Calculated properties

## rhombohedral Na6TeO6 (space group R-3, no. 148), ion: Na, by: vacancy, directions: 1
a learned potential (on structures that it relaxed and DFT didn't) results
migration barrier for Na by vacancies along the easiest path, by a learned potential: 0.38 eV